* FePtO4 (iron platinum oxide) [#44]: HSE06 maximum site-projected spin moment 1.763 μB
* ReOF4 [C2/c]: rVV10 (remark: doubtful: two programs disagree under rVV10) maximum site-projected spin moment 0.430 μB
* MnPtBr6 (manganese platinum bromide) [#148]: TASK maximum site-projected spin moment 4.518 μB
* GeVTe3 [R-3], on the lattice of GeCrTe3: r²SCAN maximum site-projected spin moment 2.086 μB